Calculated properties

Task: estimate the DFT-r2SCAN result for WV2 (P-3m1).
Answer: states at the Fermi level per eV per atom of its element (V 3d) 1.26 and states at the Fermi level per eV per atom of its element (W 5d) 0.41

Task: estimate the DFT-r2SCAN result for MgPd6In3 (P21/m).
Answer: states at the Fermi level 0.33 per eV per atom

Task: estimate the WC result for Sc4CNO2 (I4/mmm).
Answer: density of states within about 0.2 eV of the Fermi level 0.190 states/eV per atom

Q: What does PET-MAD-S 1.6 (machine-learned potential) give for Fr2Na3Br5 (C2/m)?
A: The volume is 36 Å³ per atom.

Task: estimate the r²SCAN+U result for monoclinic cerium niobate.
Answer: highest phonon frequency 817 cm-1, highest longitudinal phonon frequency at gamma 814 cm-1, mean phonon frequency 340 cm-1, Debye temperature of the mean phonon frequency 652 K, widest phonon gap 75 cm-1 and zero point energy 63.3 meV/atom

Q: What does DFT-PBEsol give for GaCdZn2Sr (I4mm)?
A: The volume is 21 Å³ per atom.

Q: What does r²SCAN+rVV10 give for ZnAg2Ba6 (Fmmm)?
A: The absorption of a small sphere in water (400 to 700 nm) is 38 μm²/μm³ and the absorption of a small sphere in water (700 to 1350 nm) is 7.5 μm²/μm³.

Task: estimate the DFT-HSE06 result for Eu2O2Cl (P-3m1).
Answer: calculated gap of one spin 5.58 eV

Task: estimate the r²SCAN+U shifted to the HSE06 gap result for WFe2Sr3O9 (C2/m).
Answer: refractive index at long wavelengths 2.18, electronic permittivity 4.77, refractive index at 589 nm 2.28, birefringence at long wavelengths 0.012, birefringence at 589 nm 0.017 and Abbe number 16

Task: estimate the DFT-PBEsol result for MoV3N4 (P-6m2).
Answer: volume 9 Å³ per atom

Q: What does DFT-r2SCAN give for ZnAuPd (I4mm)?
A: The interband ε2 (3 eV) is 6.5 and the interband ε2 (5 eV) is 5.2.

Q: What does DFT-r2SCAN give for AlRuCoNb (F-43m)?
A: The net magnetic moment is 0.0 μB per atom.

Task: estimate the r²SCAN+U result for CrIn2SbO8 (Cmmm).
Answer: nearest neighbours (Cr–O) 1.79 Å, nearest neighbours (Sb–O) 1.93 Å and nearest neighbours (In–O) 2.10 Å

Task: estimate the r²SCAN+rVV10 with HSE06 band edges result for O on the Se site in TeSe (P1) (1a site at (0.5, 0.22, 0.17)) (remark: further charges may be stable).
Answer: transition level above valence band (0/-2) 0.69 eV and transition level below conduction band (0/-2) 0.32 eV

Task: estimate the r²SCAN shifted to the HSE06 gap result for Mg2AgF5 (Cmcm).
Answer: onset of direct absorption at 1 per μm 5.55 eV, calculated onset above band gap 1.27 eV, onset of direct absorption at 10 per μm 8.10 eV, direct absorption at 589 nm 0.00 per μm and efficiency of an ideal solar cell 0.5 μm thick by direct absorption 0.0 %

Q: What does r²SCAN+rVV10 give for CdCa2SrBr8 (P2/m)?
A: The mean Bader charge (Sr) is 1.60 e, the mean Bader charge (Ca) is 1.57 e, the mean Bader charge (Cd) is 1.13 e and the mean Bader charge (Br) is -0.73 e.

Q: What does r²SCAN with HSE06 band edges give for N on S's site in cubic ZnIn2S4 (Fd-3m) (in the growth that favours it most)?
A: The formation energy with Fermi level at valence band top (charge +3) is 1.27 eV, the formation energy with Fermi level at valence band top (charge +2) is 1.96 eV and the formation energy with Fermi level at valence band top (charge -1) is 4.06 eV.

Q: What does DFT-r2SCAN give for cadmium metaarsenate (P-31m)?
A: The vibrational free energy (50 K) is 79 meV/atom, the vibrational free energy (100 K) is 78 meV/atom, the vibrational free energy (200 K) is 71 meV/atom, the vibrational free energy (298 K) is 57 meV/atom, the vibrational free energy (600 K) is -17 meV/atom and the vibrational free energy (1000 K) is -170 meV/atom.

Q: What does SCAN give for Pt2Te3 (R-3m)?
A: The density of states within about 0.2 eV of the Fermi level is 0.246 states/eV per atom.

Q: What does r²SCAN+rVV10 with HSE06 band edges give for a SnS/MoSe2 heterobilayer (remark: this method failed a lab check: barrier for holes)?
A: The hole barrier from the lower sheet into the upper is -0.444 eV.

Task: estimate the DFT-r2SCAN result for Sn4Mn (I4/mmm) (remark: metallic, and in good metals electrons carry most of the heat).
Answer: bulk over shear modulus 2.14, longitudinal sound speed 3.58 km/s, transverse sound speed 1.92 km/s, mean sound speed 2.14 km/s, Debye temperature 217 K and minimum lattice thermal conductivity 0.48 W/(m K)

Q: What does r²SCAN+U+rVV10 give for Rb3Fe2Cl9 (P-3m1)?
A: The shear modulus is 14.2 GPa, the Young's modulus is 35.8 GPa, the Poisson ratio is 0.26, the density is 3.21 g/cm³, the hydrostatic bulk modulus is 24.8 GPa and the universal anisotropy index is 0.43.

Q: What does HSE06 + spin-orbit coupling give for holes in SrSi2O5 (Cmce)?
A: The Seebeck coefficient at 900 K (doping 1e+18 per cm³) is 767 μV/K, the Seebeck coefficient at 900 K (doping 1e+19 per cm³) is 569 μV/K, the Seebeck coefficient at 900 K (doping 1e+20 per cm³) is 371 μV/K and the Seebeck coefficient at 900 K (doping 1e+21 per cm³) is 181 μV/K.

Task: estimate the r²SCAN+D4 result for the (0001) facet of Sb4Te (R-3m).
Answer: work function 5.2 eV